Task: estimate the DFT-r2SCAN result for a substitutional C impurity at the Si site in α-quartz silica (remark: some electrons of C_Si(-2) may be the host's own; the host may rearrange around C_Si(-2)).
Answer: charge-state transition level (0/-2) referenced to the VBM 6.61 eV

Q: What does DFT-HSE06 give for a substitutional N impurity at the Te site in Cd₂TeSe (P4̄m2, tetragonal)?
A: The charge-state transition level (0/-1) referenced to the VBM is 0.06 eV and the charge-state transition level (0/-1) under the CBM is 1.29 eV.

Task: estimate the DFT-HSE06 result for a substitutional Si impurity at the Ga site paired with a substitutional Cl impurity at the O site in monoclinic gallium oxide (remark: at or just beyond a band edge in HSE06).
Answer: charge-state transition level (+2/0) referenced to the VBM 4.39 eV and charge-state transition level (+2/0) under the CBM -0.21 eV

Task: estimate the r2SCAN+rVV10 with HSE06 band edges result for a substitutional S impurity at the P site in Ba₃SnP₃ (P2₁/c, monoclinic) (4e Wyckoff site, (x, y, z) = (0.26, 0.7, 0.87)).
Answer: charge-state transition level (+1/-1) referenced to the VBM 0.90 eV and charge-state transition level (+1/-1) under the CBM 0.48 eV

Q: What does DFT-HSE06 give for a substitutional Dy impurity at the Mg site in Mg₂VN₃ (Cmc2₁, orthorhombic) (remark: further charges may be stable; 4f levels left out)?
A: The charge-state transition level (+1/0) referenced to the VBM is 2.36 eV and the charge-state transition level (+1/0) under the CBM is 0.70 eV.

Task: estimate the r2SCAN with HSE06 band edges result for a Ge vacancy in CaMgGe₂O₆ (C2/c, monoclinic).
Answer: charge-state transition level (+2/+1) referenced to the VBM 0.86 eV, charge-state transition level (+2/+1) under the CBM 4.31 eV, charge-state transition level (+1/0) referenced to the VBM 1.32 eV, charge-state transition level (+1/0) under the CBM 3.85 eV, charge-state transition level (0/-1) referenced to the VBM 2.72 eV and charge-state transition level (0/-1) under the CBM 2.45 eV

Task: estimate the r2SCAN with HSE06 band edges result for a substitutional Mg impurity at the La site in BaLa₂In₂O₇ (P4₂/mnm, tetragonal) (remark: further charges may be stable).
Answer: charge-state transition level (0/-1) referenced to the VBM 0.65 eV and charge-state transition level (0/-1) under the CBM 3.43 eV

Q: What does DFT-HSE06 give for Mn on Sr's site in Sr2O(CN2) (R-3m) (remark: further charges may be stable)?
A: The charge-state transition level (-1/-3) referenced to the VBM is 4.88 eV and the charge-state transition level (-1/-3) under the CBM is 0.03 eV.

Task: estimate the DFT-HSE06 result for a substitutional Mg impurity at the Cu site in Cu₂BeSiS₄ (I4̄2m, tetragonal).
Answer: charge-state transition level (+1/-1) referenced to the VBM 2.19 eV and charge-state transition level (+1/-1) under the CBM 0.52 eV

Q: What does DFT-r2SCAN give for Ca on Al's site next to Ga on Al's site in alpha-Al2O3 (R-3c) (remark: some electrons of Ca_Al–Ga_Al(-3) may be the host's own)?
A: The charge-state transition level (-1/-3) referenced to the VBM is 7.02 eV.

Q: What does r2SCAN+rVV10 with HSE06 band edges give for a Na vacancy in Na₃NdSc₂Te₆ (C2/m, monoclinic) (Wyckoff site 2a, x = 0, y = 0, z = 0) (remark: 4f levels left out)?
A: The charge-state transition level (0/-1) referenced to the VBM is 0.02 eV and the charge-state transition level (0/-1) under the CBM is 1.49 eV.

Task: estimate the DD-RSH-CAM result for the Mg self-interstitial in huntite (CaMg₃(CO₃)₄) (remark: further charges may be stable).
Answer: charge-state transition level (+2/+1) referenced to the VBM 6.57 eV, charge-state transition level (+2/+1) under the CBM 3.57 eV, charge-state transition level (+1/0) referenced to the VBM 7.05 eV and charge-state transition level (+1/0) under the CBM 3.10 eV